Computed values

compound; symmetry; method; net moment [μB/atom]
K2Pd3US6; Fmmm; DFT (r2SCAN); 0.17